DFT results

Q: What does DFT (r2SCAN) give for IrRh3La2Ge4 in P-4m2, #115 (remark: metallic, and in good metals electrons carry most of the heat)?
A: The Pugh's ductility index (B/G) is 2.81, the speed of sound (longitudinal) is 4.74 km/s, the transverse wave speed cT is 2.33 km/s, the average sound velocity is 2.62 km/s, the TD is 294 K and the κL,min is 0.75 W/(m·K).

Task: estimate the DFT (r2SCAN) result for YMg9Au3 in C2/m (remark: metallic, and in good metals electrons carry most of the heat).
Answer: Pugh's ductility index (B/G) 2.14, speed of sound (longitudinal) 4.26 km/s, transverse wave speed cT 2.28 km/s, average sound velocity 2.55 km/s, TD 277 K and κL,min 0.65 W/(m·K)

Q: What does DFT (r2SCAN) give for SrLa8Ir4 in C2/m (remark: metallic, and in good metals electrons carry most of the heat)?
A: The Pugh's ductility index (B/G) is 2.72, the speed of sound (longitudinal) is 2.69 km/s, the transverse wave speed cT is 1.34 km/s, the average sound velocity is 1.50 km/s, the TD is 135 K and the κL,min is 0.27 W/(m·K).

Task: estimate the DFT (r2SCAN) result for InY7 in Fm-3m, #225 (remark: metallic, and in good metals electrons carry most of the heat).
Answer: Pugh's ductility index (B/G) 1.70, speed of sound (longitudinal) 3.96 km/s, transverse wave speed cT 2.27 km/s, average sound velocity 2.52 km/s, TD 238 K and κL,min 0.47 W/(m·K)

Task: estimate the DFT (r2SCAN) result for CaMnRuAs2 in I-4m2 (remark: metallic, and in good metals electrons carry most of the heat).
Answer: Pugh's ductility index (B/G) 2.61, speed of sound (longitudinal) 4.23 km/s, transverse wave speed cT 2.13 km/s, average sound velocity 2.39 km/s, TD 269 K and κL,min 0.67 W/(m·K)

Task: estimate the DFT (r2SCAN) result for IrSc3B7 in Cmcm, #63 (remark: metallic, and in good metals electrons carry most of the heat).
Answer: Pugh's ductility index (B/G) 1.12, speed of sound (longitudinal) 8.73 km/s, transverse wave speed cT 5.57 km/s, average sound velocity 6.12 km/s, TD 840 K and κL,min 2.4 W/(m·K)

Task: estimate the DFT (r2SCAN) result for Al7Au2Ba3 in R-3m, #166 (remark: metallic, and in good metals electrons carry most of the heat).
Answer: Pugh's ductility index (B/G) 1.64, speed of sound (longitudinal) 4.14 km/s, transverse wave speed cT 2.40 km/s, average sound velocity 2.66 km/s, TD 276 K and κL,min 0.60 W/(m·K)

Q: What does r²SCAN+rVV10 give for La6PSe5 in C2/m, #12 (remark: metallic, and in good metals electrons carry most of the heat)?
A: The Pugh's ductility index (B/G) is 1.94, the speed of sound (longitudinal) is 4.52 km/s, the transverse wave speed cT is 2.50 km/s, the average sound velocity is 2.79 km/s, the TD is 273 K and the κL,min is 0.57 W/(m·K).

Task: estimate the DFT (r2SCAN) result for ordered RhSn0.75Ge0.25 in Pm, #6 (remark: metallic, and in good metals electrons carry most of the heat).
Answer: Pugh's ductility index (B/G) 2.70, speed of sound (longitudinal) 4.59 km/s, transverse wave speed cT 2.29 km/s, average sound velocity 2.56 km/s, TD 292 K and κL,min 0.74 W/(m·K)

Task: estimate the DFT (r2SCAN) result for Ni2ScB2C in I4/mmm, #139 (remark: metallic, and in good metals electrons carry most of the heat).
Answer: Pugh's ductility index (B/G) 2.68, speed of sound (longitudinal) 7.62 km/s, transverse wave speed cT 3.81 km/s, average sound velocity 4.27 km/s, TD 590 K and κL,min 1.8 W/(m·K)

Task: estimate the DFT (r2SCAN) result for Y4Au9Al13 in P-6m2 (remark: metallic, and in good metals electrons carry most of the heat).
Answer: Pugh's ductility index (B/G) 2.68, speed of sound (longitudinal) 4.52 km/s, transverse wave speed cT 2.25 km/s, average sound velocity 2.53 km/s, TD 284 K and κL,min 0.71 W/(m·K)

Task: estimate the DFT (r2SCAN) result for monoclinic Al2Lu4O9.
Answer: Pugh's ductility index (B/G) 2.00, speed of sound (longitudinal) 5.72 km/s, transverse wave speed cT 3.14 km/s, average sound velocity 3.50 km/s, TD 444 K and κL,min 1.2 W/(m·K)